| compound | symmetry | case | functional | isomeric shift of Sn referred to CaSnO$_3$ or SnO$_2$ [mm/s] | tin quadrupole splitting Δ [mm/s] | zz component of the Sn electric-field-gradient tensor in its principal axis system [×10²¹ V/m²] | EFG asymmetry parameter η at the Sn site |
|---|---|---|---|---|---|---|---|
| ordered Sn$_{0.5}$Ge$_{0.5}$ | P6$_3$mc | 119Sn Mössbauer spectrum | r2SCAN | 1.87 | -0.08 | 1.03 | 0.00 |
| Nb$_2$NiOsSn$_2$ | I-42d | 119Sn Mössbauer spectrum | r2SCAN | 1.43 | -0.18 | 1.95 | 0.86 |
| Sn$_2$(PO$_4$)Cl | Ama2 | 119Sn Mössbauer spectrum | r2SCAN | 3.77 | 1.49 | -17.9 | 0.18 |
| Hg$_3$SnTe$_2$F$_6$ | C2/m | 119Sn Mössbauer spectrum | r²SCAN+rVV10 | -0.22 | -0.31 | 3.72 | 0.04 |